DFT results

Formula; Space group; Method; Result
orthorhombic Ba7In2N2Sb; Cmmm, no. 65; r2SCAN+rVV10; "free-carrier plasma frequency 1.24 eV; Fermi velocity vF (rms) 2.57 ×10⁵ m/s; bulk resistivity × electron mean free path 84.8 ×10⁻¹⁶ Ω m²; lowest plasma frequency ωp 0.49 eV; ħω_p (max) 1.49 eV; ρλ product along the best axis 59.5 ×10⁻¹⁶ Ω m²"
SrNi5Sn2; Immm; r²SCAN; "free-carrier plasma frequency 3.41 eV; Fermi velocity vF (rms) 2.93 ×10⁵ m/s; bulk resistivity × electron mean free path 14.1 ×10⁻¹⁶ Ω m²; lowest plasma frequency ωp 3.15 eV; ħω_p (max) 3.87 eV; ρλ product along the best axis 11.6 ×10⁻¹⁶ Ω m²"
tetragonal In8LaPd4; I4/mmm, no. 139; r²SCAN; "free-carrier plasma frequency 4.32 eV; Fermi velocity vF (rms) 6.70 ×10⁵ m/s; bulk resistivity × electron mean free path 19.1 ×10⁻¹⁶ Ω m²; lowest plasma frequency ωp 4.12 eV; ħω_p (max) 4.42 eV; ρλ product along the best axis 18.6 ×10⁻¹⁶ Ω m²"
orthorhombic dichromium boride (Cr2B); Pnma, no. 62; r²SCAN; "free-carrier plasma frequency 2.95 eV; Fermi velocity vF (rms) 2.21 ×10⁵ m/s; bulk resistivity × electron mean free path 13.4 ×10⁻¹⁶ Ω m²; lowest plasma frequency ωp 2.25 eV; ħω_p (max) 3.68 eV; ρλ product along the best axis 9.53 ×10⁻¹⁶ Ω m²"
cubic IrSnTa6; Pm-3, no. 200; r²SCAN; "free-carrier plasma frequency 3.23 eV; Fermi velocity vF (rms) 2.81 ×10⁵ m/s; bulk resistivity × electron mean free path 14.8 ×10⁻¹⁶ Ω m²"
orthorhombic lanthanum manganite (LaMnO3); Pnma, no. 62; r2SCAN+U; "free-carrier plasma frequency 2.68 eV; Fermi velocity vF (rms) 5.64 ×10⁵ m/s; bulk resistivity × electron mean free path 41.1 ×10⁻¹⁶ Ω m²; lowest plasma frequency ωp 2.65 eV; ħω_p (max) 2.69 eV; ρλ product along the best axis 39.4 ×10⁻¹⁶ Ω m²"
rhombohedral Ba2LaMg9; R-3m, no. 166; r²SCAN; "free-carrier plasma frequency 3.06 eV; Fermi velocity vF (rms) 3.58 ×10⁵ m/s; bulk resistivity × electron mean free path 20.3 ×10⁻¹⁶ Ω m²; lowest plasma frequency ωp 2.92 eV; ħω_p (max) 3.12 eV; ρλ product along the best axis 19.3 ×10⁻¹⁶ Ω m²"
rhombohedral CuRu2Sc4; R-3m, no. 166; r²SCAN; "free-carrier plasma frequency 3.21 eV; Fermi velocity vF (rms) 3.09 ×10⁵ m/s; bulk resistivity × electron mean free path 16.5 ×10⁻¹⁶ Ω m²; lowest plasma frequency ωp 2.99 eV; ħω_p (max) 3.32 eV; ρλ product along the best axis 15.6 ×10⁻¹⁶ Ω m²"
monoclinic Au8PtZn2; C2/m, no. 12; r²SCAN; "free-carrier plasma frequency 7.21 eV; Fermi velocity vF (rms) 10.6 ×10⁵ m/s; bulk resistivity × electron mean free path 10.4 ×10⁻¹⁶ Ω m²; lowest plasma frequency ωp 6.92 eV; ħω_p (max) 7.46 eV; ρλ product along the best axis 9.94 ×10⁻¹⁶ Ω m²"
orthorhombic OsSc3Zn2; Cmmm, no. 65; r²SCAN; "free-carrier plasma frequency 3.36 eV; Fermi velocity vF (rms) 4.37 ×10⁵ m/s; bulk resistivity × electron mean free path 20.6 ×10⁻¹⁶ Ω m²; lowest plasma frequency ωp 2.53 eV; ħω_p (max) 4.00 eV; ρλ product along the best axis 16.1 ×10⁻¹⁶ Ω m²"
cubic InIrMgPd; F-43m, no. 216; r²SCAN; "free-carrier plasma frequency 5.96 eV; Fermi velocity vF (rms) 7.44 ×10⁵ m/s; bulk resistivity × electron mean free path 11.5 ×10⁻¹⁶ Ω m²"
orthorhombic Ga3Ru2Y3; Cmcm, no. 63; r²SCAN; "free-carrier plasma frequency 2.29 eV; Fermi velocity vF (rms) 2.73 ×10⁵ m/s; bulk resistivity × electron mean free path 27.3 ×10⁻¹⁶ Ω m²; lowest plasma frequency ωp 2.08 eV; ħω_p (max) 2.42 eV; ρλ product along the best axis 25.4 ×10⁻¹⁶ Ω m²"
orthorhombic CuGe2Mg3; Pnma, no. 62; r²SCAN; "free-carrier plasma frequency 3.44 eV; Fermi velocity vF (rms) 5.00 ×10⁵ m/s; bulk resistivity × electron mean free path 22.0 ×10⁻¹⁶ Ω m²; lowest plasma frequency ωp 2.93 eV; ħω_p (max) 4.27 eV; ρλ product along the best axis 15.5 ×10⁻¹⁶ Ω m²"
monoclinic Au2NiPtSn6; P21/c, no. 14; r²SCAN; "free-carrier plasma frequency 3.58 eV; Fermi velocity vF (rms) 5.60 ×10⁵ m/s; bulk resistivity × electron mean free path 23.2 ×10⁻¹⁶ Ω m²; lowest plasma frequency ωp 3.28 eV; ħω_p (max) 3.81 eV; ρλ product along the best axis 20.6 ×10⁻¹⁶ Ω m²"
orthorhombic CPtSc3; Imma, no. 74; r²SCAN; "free-carrier plasma frequency 1.99 eV; Fermi velocity vF (rms) 1.68 ×10⁵ m/s; bulk resistivity × electron mean free path 24.8 ×10⁻¹⁶ Ω m²; lowest plasma frequency ωp 1.40 eV; ħω_p (max) 2.46 eV; ρλ product along the best axis 17.8 ×10⁻¹⁶ Ω m²"
hexagonal As5BaNi9; P63/mmc, no. 194; r²SCAN; "free-carrier plasma frequency 2.23 eV; Fermi velocity vF (rms) 2.11 ×10⁵ m/s; bulk resistivity × electron mean free path 22.6 ×10⁻¹⁶ Ω m²; lowest plasma frequency ωp 1.51 eV; ħω_p (max) 2.51 eV; ρλ product along the best axis 18.7 ×10⁻¹⁶ Ω m²"
TiNbCP; P63mc; r²SCAN; "free-carrier plasma frequency 2.75 eV; Fermi velocity vF (rms) 4.31 ×10⁵ m/s; bulk resistivity × electron mean free path 30.6 ×10⁻¹⁶ Ω m²; lowest plasma frequency ωp 2.71 eV; ħω_p (max) 2.83 eV; ρλ product along the best axis 29.8 ×10⁻¹⁶ Ω m²"
La2MgIn; Pmmm; r²SCAN; "free-carrier plasma frequency 2.93 eV; Fermi velocity vF (rms) 3.48 ×10⁵ m/s; bulk resistivity × electron mean free path 22.1 ×10⁻¹⁶ Ω m²; lowest plasma frequency ωp 2.67 eV; ħω_p (max) 3.17 eV; ρλ product along the best axis 19.3 ×10⁻¹⁶ Ω m²"
tetragonal As3Ir4La2Zn; P-4m2, no. 115; r²SCAN; "free-carrier plasma frequency 3.12 eV; Fermi velocity vF (rms) 4.13 ×10⁵ m/s; bulk resistivity × electron mean free path 22.4 ×10⁻¹⁶ Ω m²; lowest plasma frequency ωp 2.12 eV; ħω_p (max) 3.51 eV; ρλ product along the best axis 17.9 ×10⁻¹⁶ Ω m²"
tetragonal Al4Pd2Zn; P4/mmm, no. 123; r²SCAN; "free-carrier plasma frequency 6.74 eV; Fermi velocity vF (rms) 10.7 ×10⁵ m/s; bulk resistivity × electron mean free path 12.4 ×10⁻¹⁶ Ω m²; lowest plasma frequency ωp 6.30 eV; ħω_p (max) 6.95 eV; ρλ product along the best axis 11.6 ×10⁻¹⁶ Ω m²"
cubic Fe9Rh7; Pm-3m, no. 221; r²SCAN; "free-carrier plasma frequency 5.07 eV; Fermi velocity vF (rms) 4.53 ×10⁵ m/s; bulk resistivity × electron mean free path 12.5 ×10⁻¹⁶ Ω m²; degree of spin polarization of the current 59 %"
monoclinic CaLaS4Y2; P2/m, no. 10; r²SCAN; "free-carrier plasma frequency 4.55 eV; Fermi velocity vF (rms) 6.80 ×10⁵ m/s; bulk resistivity × electron mean free path 17.0 ×10⁻¹⁶ Ω m²; lowest plasma frequency ωp 4.36 eV; ħω_p (max) 4.86 eV; ρλ product along the best axis 15.4 ×10⁻¹⁶ Ω m²"
Ti3O; Cmmm; r²SCAN; "free-carrier plasma frequency 3.61 eV; Fermi velocity vF (rms) 3.63 ×10⁵ m/s; bulk resistivity × electron mean free path 14.5 ×10⁻¹⁶ Ω m²; lowest plasma frequency ωp 2.93 eV; ħω_p (max) 4.40 eV; ρλ product along the best axis 9.75 ×10⁻¹⁶ Ω m²"
Y2ZrPt2; P4/mbm; r²SCAN; "free-carrier plasma frequency 3.07 eV; Fermi velocity vF (rms) 3.05 ×10⁵ m/s; bulk resistivity × electron mean free path 17.9 ×10⁻¹⁶ Ω m²; lowest plasma frequency ωp 2.62 eV; ħω_p (max) 3.27 eV; ρλ product along the best axis 16.2 ×10⁻¹⁶ Ω m²"